DFT results

[PBEsol] Mo2CoB2 [Immm, #71]: unit cell volume = 100.2 Å³, number of formula units Z = 2
[r2SCAN] ScAgZnAl [F-43m, #216]: unit cell volume (Z = 4) = 270.4 Å³
[r2SCAN] LaPtInGa2 [P4/nmm]: unit cell volume = 215.5 Å³, number of formula units Z = 2
[r2SCAN] V4Al [I4/m, #87]: unit cell volume = 562.8 Å³, number of formula units Z = 8, volume per atom = 14.07 Å³
[SCAN+rVV10] ZrTaSnSe6 [P3m1, #156]: unit cell volume (Z = 1) = 222.1 Å³
[WC] Cu3NbSe3Te [R3m, #160]: unit cell volume (hexagonal axes) = 545.0 Å³, number of atoms in the cell = 24, volume per atom = 22.71 Å³
[r2SCAN] GdZnGaGe2 [P3m1]: unit cell volume = 104.1 Å³, number of atoms in the cell = 5, volume per atom = 20.83 Å³
[PBE] MgCdCo4O6 [P3m1, #156]: unit cell volume = 151.8 Å³, number of atoms in the cell = 12
[optB86b-vdW] Pt4Zn [I4/m, #87]: unit cell volume = 150.8 Å³, number of formula units Z = 2
[SevenNet-0+D3(BJ) (machine-learned potential)] GeSiO4 [I4_1md, #109]: unit cell volume = 208.8 Å³, number of formula units Z = 4
[MS-B86bl] La2PtCuN [P4/mmm, #123]: unit cell volume = 100.2 Å³, number of atoms in the cell = 5
[r2SCAN] Na2PbO3 (sodium plumbate) [Immm, #71]: unit cell volume = 151.6 Å³, number of atoms in the cell = 12
[HSE06] Ga4AlAs5 [I-4m2]: unit cell volume = 458.9 Å³, number of formula units Z = 2
[r2SCAN] RbTe2O6 [Fd-3m, #227]: unit cell volume (72 atoms) = 1126 Å³, volume per atom = 15.64 Å³
[SCAN] BaPbAl4Se4Te4 [C222, #21]: unit cell volume = 874.6 Å³, number of formula units Z = 2, volume per atom = 31.23 Å³
[r2SCAN] Ti4AuAsN2 [P-6m2, #187]: unit cell volume = 104.7 Å³, number of formula units Z = 1
[r2SCAN] ScNbO4 (scandium niobate) [C2/m, #12]: unit cell volume = 328.9 Å³, number of atoms in the cell = 24
[bond-order (force field)] ZnTe (zinc telluride) [R3m, #160]: unit cell volume (hexagonal axes, 6 atoms) = 164.3 Å³, volume per atom = 27.39 Å³
[vdW-DF-cx] Ga2Sn2S5 [Pna2_1, #33]: unit cell volume (36 atoms) = 825.1 Å³
[PBEsol] MoPt5Cu4 [P4/mmm, #123]: unit cell volume (10 atoms) = 135.8 Å³
[r2SCAN] CaGdAu2 [Fm-3m, #225]: unit cell volume (16 atoms) = 374.4 Å³
[r2SCAN] Sc2BiTe [Pbcm, #57]: unit cell volume = 428.2 Å³, number of formula units Z = 4
[r2SCAN] Na2MgSiS4 [C2, #5]: unit cell volume (Z = 2) = 362.6 Å³, volume per atom = 22.66 Å³
[r2SCAN] 4H-silicon carbide: unit cell volume (8 atoms) = 82.56 Å³, volume per atom = 10.32 Å³